* Al2InB3SbAs5 (Cm): PET-OMat-S (machine-learned potential) cell volume (24 atoms) 486.6 Å³
* HfVW2 (Cmmm): BEEF-vdW volume of the unit cell (Z = 2) 133.1 Å³
* CoO2 (R-3m): r2SCAN+D3(BJ) cell volume V (hexagonal axes, Z = 3) 87.81 Å³
* Zr5Rh3N (P63/mcm): DFT (r2SCAN) volume of the unit cell 307.3 Å³, number of atoms in the cell 18, volume per atom 17.07 Å³
* Pb2SeTe (R3m): DFT (r2SCAN) unit-cell volume (hexagonal axes) 1005 Å³, number of formula units Z 6, volume per atom 41.86 Å³
* Ru2CuAg (Pmmm): PET-OMAD-S (machine-learned potential) unit cell volume (4 atoms) 55.42 Å³
* Cd4As2I3 (Pa-3): PBE+D3 cell volume 2202 Å³, number of formula units Z 8
* valentinite (Sb2O3): DFT (r2SCAN) conventional cell volume 342.4 Å³, number of formula units Z 4
* MgZrPd2 (Fm-3m): DFT (r2SCAN) unit cell volume (16 atoms) 277.0 Å³, volume per atom 17.31 Å³
* Na7Sn2H (Cmcm): DFT (r2SCAN) volume of the unit cell 1002 Å³, number of atoms in the cell 40
* InGaAl2O6 (R3): DFT-PBEsol volume of the unit cell (hexagonal axes) 294.1 Å³, number of formula units Z 3
* CdZnTe2 (Cm): Stillinger-Weber (force field) unit-cell volume 496.7 Å³, number of formula units Z 4, volume per atom 31.05 Å³
* FeIn2AlO6 (Pmmn): r2SCAN+U unit cell volume (20 atoms) 226.8 Å³
* B2 RuSi: MS2 unit-cell volume (Z = 1) 24.63 Å³
* C2H8N2 (P21/c): PET-OMAD-S+D3(BJ) (machine-learned potential) cell volume (24 atoms) 156.8 Å³, volume per atom 6.534 Å³
* Cs5HBr2F2 (C2/m): DFT-PBEsol unit cell volume (Z = 2) 690.7 Å³
* Ca2MgTe2S (Immm): DFT (r2SCAN) unit-cell volume 332.9 Å³, number of formula units Z 2
* magnesite (MgCO3): PBE+D3 cell volume (hexagonal axes, 30 atoms) 291.9 Å³
* rhombohedral LaNiO3: DFT (r2SCAN) cell volume V (hexagonal axes) 333.5 Å³, number of atoms in the cell 30
* Rb8Na4Bi3As (Imm2): DFT (r2SCAN) unit-cell volume 1334 Å³, number of atoms in the cell 32, volume per atom 41.68 Å³
* HfTiN2Cl2 (Pmm2): PBE+D3(BJ) volume of the conventional unit cell 107.0 Å³, number of atoms in the cell 6
* β-Co: DFT-PBEsol unit cell volume 41.56 Å³, number of atoms in the cell 4
* face-centered tetragonal In: PET-MAD-S 1.6 (machine-learned potential) (remark: doubtful: it relaxed to a cell whose proportions differ from the given one's by over 8%) volume of the unit cell 52.76 Å³, number of atoms in the cell 2
* HfZr3CN3 (Amm2): PET-OMAD-S (machine-learned potential) conventional cell volume (16 atoms) 190.5 Å³